At the r2SCAN meta-GGA level, MgCdHg$_{2}$Se$_{4}$ (P3m1) (P3m1-type order, 10% pairs of dissimilar atoms) shows an energy relative to the P3m1 order with 20% unlike pairs of -0.882 meV/atom.